First-principles data

We ran PBEsol+DMFT on a (111)-oriented surface of WNb in No. 227 (11.1 Å thick) and found that its electronic specific-heat coefficient γ is 4.418 mJ/(mol K²).
When Ti6O in P-31m (+2.4% uniaxial strain along [0001]) is calculated with PBEsol+DMFT, the electronic specific-heat coefficient γ is 14.854 mJ/(mol K²).